First-principles data

compound, space group, theory, result
Mg6S5Se, C2/m, PBEsol, conventional cell volume (24 atoms) 428.7 Å³
alpha-quartz SiO2, P3121, PBEsol+D3, unit cell volume 104.8 Å³; number of formula units Z 3
Ta5W, P4/mmm, PBEsol, unit cell volume (6 atoms) 103.7 Å³
Ag4SrAs2, R-3m, HISS, unit cell volume (hexagonal axes) 443.9 Å³; number of atoms in the cell 21
MgHg2ZnTe3S, Cm, HSE06, unit cell volume (16 atoms) 488.8 Å³
TlPuTeO6, C2/m, r2SCAN, cell volume (36 atoms) 613.1 Å³
V2MoPd, P4/mmm, HSE06, unit cell volume (Z = 1) 56.41 Å³; volume per atom 14.10 Å³
β-copper(I) tetraiodomercurate(II), I-42m, GFN1-xTB (tight binding), unit cell volume (14 atoms) 468.7 Å³; volume per atom 33.48 Å³
MoW3, P2/m, r2SCAN+rVV10, volume of the unit cell 62.66 Å³; number of formula units Z 1; volume per atom 15.66 Å³
face-centered cubic technetium, -, SevenNet-l3i5 (machine-learned potential), conventional cell volume (4 atoms) 58.58 Å³; volume per atom 14.64 Å³
FeReF7, P-1, r2SCAN+U+rVV10, volume of the unit cell (Z = 8) 964.1 Å³
BSi2P, I-42d, PBEsol+D3, unit-cell volume 239.9 Å³; number of atoms in the cell 16; volume per atom 15.00 Å³